Computed values

Compound	Space group	Theory	Electronic specific-heat coefficient γ [mJ/(mol K²)]
TiPtAl5	P4/mmm	PBEsol+DMFT	9.828